[r2SCAN, harmonic] SrZn5 (Pnma): upper edge divided by lower edge of the lowest-frequency gap in the r2SCAN phonon spectrum (set to 1 without a gap) = 1, zero-point energy EZP from r2SCAN phonons = 24.0 meV per atom, harmonic vibrational entropy at 298 K from r2SCAN = 235.8 J/(mol K)
[r2SCAN, harmonic] CsBaP (F-43m, cubic), element: Ba: upper edge divided by lower edge of the lowest-frequency gap in the r2SCAN phonon spectrum (set to 1 without a gap) = 1.6, zero-point energy EZP from r2SCAN phonons = 17.5 meV per atom, harmonic vibrational entropy at 298 K from r2SCAN = 149.4 J/(mol K), barium phonon band centre ωav (r2SCAN) = 60 cm⁻¹, r²SCAN average force constant of barium = 33 N/m, RMS displacement of Ba along one axis at 0 K (r2SCAN) = 0.049 Å
[r2SCAN, harmonic] wurtzite GaP (P6_3mc, hexagonal): upper edge divided by lower edge of the lowest-frequency gap in the r2SCAN phonon spectrum (set to 1 without a gap) = 1.36, zero-point energy EZP from r2SCAN phonons = 46.6 meV per atom, harmonic vibrational entropy at 298 K from r2SCAN = 51.2 J/(mol K); vs expt.: GaP (F-43m): standard entropy 12.5 cal/(mol K) (298 K)
[r2SCAN, harmonic] Mo3C2 (C2/m, monoclinic): upper edge divided by lower edge of the lowest-frequency gap in the r2SCAN phonon spectrum (set to 1 without a gap) = 1.05, zero-point energy EZP from r2SCAN phonons = 63.4 meV per atom, harmonic vibrational entropy at 298 K from r2SCAN = 106.5 J/(mol K)